Simulation summary

compound & space group & theory & interband absorption onset energy [eV] & solar absorptance of an opaque sample [%] & T_lum (film thickness 10 nm) [%] & spectral extent of optical hyperbolicity [eV] & mean interband ε″ (800–2500 nm) \\
\hline
Ba3HfIr2O9 & P63/mmc & r²SCAN & 0.49 & 79 & 70 & 0.00 & 2.7 \\